According to HSE06 hybrid DFT, hexagonal NaYO2 (sodium yttrium oxide) [P6_3/mmc] has a calculated energy gap of 5.5 eV.

According to HSE06 hybrid DFT, monoclinic Mg(BF4)2 (magnesium tetrafluoroborate) [C2/c] has a calculated energy gap of 10.6 eV.